According to r²SCAN, MnCo$_{6}$P$_{4}$ [P$\bar{6}$m2, #187] has a log moment slope with log volume of 1.54 and a hydrostatic bulk modulus of 217 GPa. At the r2SCAN+U level, Cd$_{2}$NiTeO$_{6}$ [P2$_{1}$/c, #14] shows a largest atomic moment of 1.72 μB, a magnetisation of 0.00 T and a lead of parallel spins over the best other order of -4 meV per magnetic atom.